DFT results

Cs2InIO6 in No. 166 by r2SCAN+rVV10 => cell volume per atom 16.0 Å3/atom
tantalum titanium carbide TaTiC2 in No. 115 by r2SCAN => cell volume per atom 13.5 Å3/atom